Computed values

compound & space group & functional & net magnetic moment [μB per formula unit] \\
\hline
YBiO$_{4}$ & I4$_{1}$/a, no. 88 & HSE06+D3 & 0.00 \\
Ta2V3Si & P63/mmc & r2SCAN meta-GGA & 0.00 \\